DFT results

r2SCAN+rVV10 predicts that amorphous titanium niobium lanthanum oxide (Ti0.62Nb0.24La0.14O2.05) (remark: a learned potential made the glass; this method failed its lab check; its conductivities tend to be low) has an Allen–Feldman (AF) thermal conductivity at T = 300 K of 0.979 W/(m K) and a thermal diffusivity (300 K) of 0.395 mm²/s. r2SCAN+rVV10 predicts that amorphous aluminum germanium zirconium oxide (Al0.48Ge0.4Zr0.12O1.76) (remark: a learned potential made the glass; this method failed its lab check; its conductivities tend to be low) has an Allen–Feldman (AF) thermal conductivity at T = 300 K of 0.968 W/(m K) and a thermal diffusivity (300 K) of 0.406 mm²/s. r2SCAN+rVV10 gives amorphous Si80Mg20 oxynitride with 80% N (remark: a learned potential made the glass; this method failed its lab check; its conductivities tend to be low) an Allen–Feldman (AF) thermal conductivity at T = 300 K of 1.32 W/(m K) and a thermal diffusivity (300 K) of 0.619 mm²/s. r2SCAN+rVV10 gives a-SiCaAlON (22.7 at.% Si, 8.7 at.% Ca, 8.3 at.% Al, 47.6 at.% O and 12.7 at.% N) (remark: a learned potential made the glass; this method failed its lab check; its conductivities tend to be low) an Allen–Feldman (AF) thermal conductivity at T = 300 K of 0.960 W/(m K) and a thermal diffusivity (300 K) of 0.475 mm²/s. r2SCAN+rVV10 gives a-SiC0.37 (ρ = 2.321 g/cm³) (remark: a learned potential made the glass; this method failed its lab check; its conductivities tend to be low) an Allen–Feldman (AF) thermal conductivity at T = 300 K of 0.736 W/(m K) and a thermal diffusivity (300 K) of 0.423 mm²/s. r2SCAN+rVV10 predicts that a-AlSiON (26.8 at.% Al, 15.8 at.% Si, 28.7 at.% O and 28.7 at.% N) (remark: a learned potential made the glass; this method failed its lab check; its conductivities tend to be low) has an Allen–Feldman (AF) thermal conductivity at T = 300 K of 1.41 W/(m K) and a thermal diffusivity (300 K) of 0.617 mm²/s. r2SCAN+rVV10 predicts that a-Si0.811B0.189:H (5 at.% H, ρ = 2.435 g/cm³) (remark: a learned potential made the glass; this method failed its lab check; its conductivities tend to be low) has an Allen–Feldman (AF) thermal conductivity at T = 300 K of 0.732 W/(m K) and a thermal diffusivity (300 K) of 0.383 mm²/s. r2SCAN+rVV10 gives amorphous Al39Ta31Ti30 oxide (remark: a learned potential made the glass; this method failed its lab check; its conductivities tend to be low) an Allen–Feldman (AF) thermal conductivity at T = 300 K of 0.942 W/(m K) and a thermal diffusivity (300 K) of 0.388 mm²/s.